First-principles data

According to r2SCAN meta-GGA, MgInGaS4 in I-4 has a heat capacity at 50 K and constant volume of 40.6 J/(mol K), a heat capacity at 100 K and constant volume of 86.1 J/(mol K), a heat capacity at 200 K and constant volume of 137.2 J/(mol K), a heat capacity at 298 K and constant volume of 155.4 J/(mol K), a heat capacity at 600 K and constant volume of 169.4 J/(mol K) and a heat capacity at 1000 K and constant volume of 172.9 J/(mol K).

At the r2SCAN meta-GGA level, Sr2Pt3Zn4Ga in P-4m2 shows an energy above the convex hull of 61 meV per atom, a crystal binding energy relative to isolated atoms of 3.59 eV atom⁻¹, an electronic density of states at the Fermi level N(E<sub>F</sub>) of 0.41 per eV per atom, a Sommerfeld parameter γ from the bare DOS at E<sub>F</sub> of 9.6 mJ/(mol K²), a volumetric mass density of 9.24 g/cm3 and a ΔE<sub>f</sub> with SOC of -0.631 eV atom⁻¹.

According to PBEsol+DMFT, hexagonal Ta<sub>2</sub>Cr<sub>2</sub>AlC<sub>3</sub> in P6<sub>3</sub>/mmc has a Sommerfeld coefficient of 19.360 mJ/(mol K²).

According to r2SCAN meta-GGA, rhombohedral ZrFeCo<sub>2</sub> in R-3m has an energy above the convex hull of 75 meV per atom, a crystal binding energy relative to isolated atoms of 5.15 eV atom⁻¹, an electronic density of states at the Fermi level N(E<sub>F</sub>) of 0.99 per eV per atom, a Sommerfeld parameter γ from the bare DOS at E<sub>F</sub> of 9.32 mJ/(mol K²) and a volumetric mass density of 8.05 g/cm3.

According to r2SCAN+rVV10, amorphous In50Hf26Zr24 oxide (remark: a learned potential made the glass) has a vibrational entropy (300 K) of 2.56 k_B per atom and an E<sub>ZPE</sub> of 63.5 meV per atom.

According to r2SCAN meta-GGA, Ni4S in P-421c has an energy above the convex hull of 106 meV per atom, a crystal binding energy relative to isolated atoms of 4.42 eV atom⁻¹, an electronic density of states at the Fermi level N(E<sub>F</sub>) of 0.72 per eV per atom, a Sommerfeld parameter γ from the bare DOS at E<sub>F</sub> of 8.50 mJ/(mol K²) and a volumetric mass density of 8.14 g/cm3.

According to r2SCAN meta-GGA, hexagonal SrZnGe in P6<sub>3</sub>/mmc has an energy above the convex hull of 0.0 meV per atom, a crystal binding energy relative to isolated atoms of 3.01 eV atom⁻¹, an electronic density of states at the Fermi level N(E<sub>F</sub>) of 0.14 per eV per atom, a Sommerfeld parameter γ from the bare DOS at E<sub>F</sub> of 0.96 mJ/(mol K²) and a volumetric mass density of 5.11 g/cm3.

According to r2SCAN meta-GGA, monoclinic DyTiO<sub>3</sub>Cl in C2/m has a heat capacity at 50 K and constant volume of 22.2 J/(mol K), a heat capacity at 100 K and constant volume of 55.8 J/(mol K), a heat capacity at 200 K and constant volume of 97.8 J/(mol K), a heat capacity at 298 K and constant volume of 118.8 J/(mol K), a heat capacity at 600 K and constant volume of 140.4 J/(mol K) and a heat capacity at 1000 K and constant volume of 145.8 J/(mol K).